DFT results

(001) Sm4PdCu3 surface [Pmm2], slab: large by the study of adsorption in HSE06+D4 (starting from r2SCAN's structures) => adsorption energy E_ads of CO calculated using HSE06 with the D4 dispersion correction -2.054 eV
(100) silver iron disulfide surface [Pna2_1], slab: large by the study of adsorption in HSE06+D4 (starting from r2SCAN's structures) => adsorption energy E_ads of CO calculated using HSE06 with the D4 dispersion correction -0.30 eV